Formula	Space group	System	Theory	Remark	Result
C3H5N9O4	P21/m	-	HSE06	-	calculated minimum direct band gap 2.60 eV; calculated SOC-corrected band gap 2.58 eV
CaPd4ZnGa2	R-3m	-	r2SCAN	-	resistivity–mean free path product along the worst axis 19.4 ×10⁻¹⁶ Ω m²
HgTl2S	R3m	-	r2SCAN+rVV10	-	resistivity–mean free path product along the worst axis 148 ×10⁻¹⁶ Ω m²
ordered In0.5Al0.5Sb	I-42d	V_{In}, at the allowed chemical potentials that minimize its formation energy	r2SCAN+rVV10 with HSE06 band edges	-	energy of defect formation with the Fermi level at the gap centre 2.15 eV
CaPS3	-	Ge_{P} in a sheet, sublattice concentration 1/6	HSE06	doubtful: the cell's symmetry or starting geometry may have kept it from a lower structure	average distance from the impurity site to the 4 nearest atoms 2.262 Å
MnSn3Br8	R-3m	-	r2SCAN+U+rVV10	-	ΔEf -0.89 eV/atom
ZnIrTaO6	P42nm	-	r2SCAN shifted to the HSE06 gap	-	long-wavelength refractive index 2.76; optical dielectric constant 7.60; index of refraction at 589 nm 3.45; double refraction at long wavelengths 0.071; birefringence (λ = 589 nm) 0.549; E_onset (direct absorption, α = 1/μm) 1.57 eV
CdSe/HgCdSe (Hg fraction 0.5625) heterojunction on a (001) GaSb substrate	-	-	HSE06 + SOC	-	conduction band lineup (Hg0.5625Cd0.4375Se measured from CdSe) -0.670 eV; valence band lineup (CdSe measured from Hg0.5625Cd0.4375Se) -0.318 eV; calculated band gap Eg of CdSe 1.39 eV; calculated band gap Eg of Hg0.5625Cd0.4375Se 0.401 eV
ordered Cs0.5Li0.5PbBr3	R3	-	r2SCAN+rVV10	-	calculated direct gap Eg,dir with spin-orbit coupling included 2.08 eV
Hg3PI3	Pm	-	PBEsol	-	bulk modulus B 17 GPa
C16H12O5	P-1	-	r2SCAN+rVV10	-	calculated minimum direct band gap 1.69 eV
NbV4Mo3	Pmmm	-	r2SCAN	-	volume per atom 14.6 Å^3/atom
Ag2Au2Zn3	C2/m	-	r2SCAN	-	volume-normalised absorption cross-section of a small spherical particle in water over 400–700 nm 16 μm²/μm³; volume-normalised absorption cross-section of a small spherical particle in water over 700–1350 nm 1.8 μm²/μm³
W2MoTe4Se2	P3m1	-	r2SCAN + SOC	-	conduction band spin-splitting energy 19 meV
Pb2GeBr6	P-31m	2D sheet, 1 layer thick	HSE06	-	surface ionization potential 7.28 eV
ordered Hf0.5Zr0.5O2	Pc	Ti_{Hf}–La_{Hf}, ordered arrangement of the alloy atoms	HSE06	shallow levels aren't counted	lowest stable charge state -3 e
Sc4PdAl12	Im-3m	-	r2SCAN	-	bulk modulus B 97 GPa
PbCuCoF6	C2/c	-	r2SCAN+U	-	Cu spin moment magnitude (with SOC) 0.77 μB; Co spin moment magnitude (with SOC) 2.62 μB
ZnIn2GeN4	I-42m	-	MACE-MPA-0+D3(BJ) (machine-learned potential)	-	frequency of the lowest Γ-point optical mode (negative values denote imaginary frequencies) 123.1 cm^-1
LiSr2PtN2	Pmmm	-	r2SCAN	-	calculated energy band gap 0.00 eV
GaOCl	Pmmn	-	HSE06	-	calculated 1L band gap 5.65 eV
Ca2TiPb3O10	P-1	-	MACE-MPA-0+D3(BJ) (machine-learned potential)	-	polycrystalline shear modulus in the Voigt-Reuss-Hill approximation 40.52 GPa; isotropic Young's modulus in the Voigt–Reuss–Hill (VRH) scheme 107.7 GPa; highest Γ-point phonon frequency of the simulation cell 633.3 cm^-1; enthalpy of mixing ΔH_mix from the P-1 end members CaTi2O5 and CaPb2O5 28.74 meV/atom; isotropic Poisson ratio (VRH) 0.329; polycrystalline P-wave velocity 4.844 km/s
ScRh4ZnGa2	P4/mmm	-	r2SCAN	-	scandium 3d density of states at the Fermi energy per eV per scandium atom 0.12; rhodium 4d density of states at the Fermi energy per eV per rhodium atom 0.24; zinc 3d density of states at the Fermi energy per eV per zinc atom 0.013; gallium 4s density of states at the Fermi energy per eV per gallium atom 0.024; gallium 4p density of states at the Fermi energy per eV per gallium atom 0.099
Ca3YAl8	P3m1	-	r2SCAN	-	distance between nearest aluminum atoms 2.75 Å; first-neighbor distance r(Ca–Al) 3.25 Å; first-neighbor distance r(Y–Al) 3.25 Å
Sc6AsP5	C2/m	-	r2SCAN	-	first-neighbor distance r(Sc–P) 2.64 Å; first-neighbor distance r(Sc–As) 2.71 Å
Ti6SiC4	Cmcm	-	r2SCAN	-	average interband dielectric loss factor ε″ over the 800–2500 nm band 26
LiMnBO3	P-6	absolute temperature 600 K	r2SCAN+U	-	lattice thermal conductivity κL of an individual 100 nm crystallite along the a axis 2.5 W m-1 K-1; b-axis lattice thermal conductivity of a single 100 nm grain 2.5 W m-1 K-1; κL ∥ c (within one 100 nm grain) 6.1 W m-1 K-1
Hf4AlSnC2	P-6m2	-	r2SCAN	-	Hf 5d PDOS per atom integrated over occupied states 3.0; normalized first moment of the occupied Hf 5d projected density of states about EF -2.99 eV; Al 3p PDOS per atom integrated over occupied states 2.2; normalized first moment of the occupied Al 3p projected density of states about EF -2.31 eV; Sn 5s PDOS per atom integrated over occupied states 1.4; normalized first moment of the occupied Sn 5s projected density of states about EF -7.88 eV
NdCu4Ag	F-43m	-	r2SCAN	-	11 component of the elastic stiffness tensor in Voigt notation 165 GPa; 12 component of the elastic stiffness tensor in Voigt notation 85.2 GPa; 44 component of the elastic stiffness tensor in Voigt notation 34.1 GPa
rhombohedral Sr2NBr(10-14) on a cubic GaSb(110) substrate	-	-	r2SCAN+rVV10	-	ideal work of separation (W_sep) 0.61 J/m^2; shortest nearest-neighbour distance across the interface 1.86 Å; interface dipole -1.63 eV
ordered In0.8Al0.2P0.6Sb0.4	Imm2	-	MACE-MPA-0 (machine-learned potential)	-	ΔEf -0.19 eV/atom
Ba2Sr2La2Cu6O13	Fmm2	-	r2SCAN+U	-	net magnetization 0.00 μB per atom